| Formula | Symmetry | System | Functional | Result |
|---|---|---|---|---|
| HfRuPtCu | Pmmm | - | r2SCAN | hull distance 75 meV per atom; atomization energy per atom 6.16 eV per atom; DOS at the Fermi level 0.76 per eV per atom; bare Sommerfeld coefficient 7.12 mJ/(mol K²); density ρ 14.93 g/cm³; formation enthalpy with spin-orbit coupling -0.599 eV per atom |
| Ti2FeIr2CuGa2 | P-4m2, no. 115 | (001) plane strained biaxially by -1% | PBEsol+DMFT | electronic specific heat coefficient C_el/T 19.976 mJ/(mol K²) |